We ran r²SCAN shifted to the HSE06 gap on Gd3NOSe2 (space group C2/m) and found that its n(589 nm) at 35° from c is 2.57, its refractive index at 589 nm in a direction 42° from the a axis is 2.63 and its refractive index n_b at 589 nm is 2.64.
We ran r²SCAN shifted to the HSE06 gap on CoCr2SeS3 (space group Imm2) and found that its refractive index along the a axis at 589 nm is 4.34, its refractive index n_b at 589 nm is 4.21 and its refractive index along the c axis at 589 nm is 4.66.
When CaMg4Ga (space group Pmma) is calculated with r²SCAN, the main component V_zz of the EFG tensor at Ca is 1.61 ×10²¹ V/m², the asymmetry parameter of the electric field gradient at Ca is 0.63, the abs(C_Q) for Ca is 1.59 MHz, the highest ν_NQR(Ca) is 0.326 MHz, the main component V_zz of the EFG tensor at Ga is -4.44 ×10²¹ V/m² and the asymmetry parameter of the electric field gradient at Ga is 0.08.
We ran r²SCAN+U on Mo2O6W (space group P4_2/mnm) (evaluated at temperature T = 600 K) and found that its 50% thermal conductivity accumulation frequency at 100 nm grain size is 93 1/cm and its 90% thermal conductivity accumulation frequency at 100 nm grain size is 239 1/cm.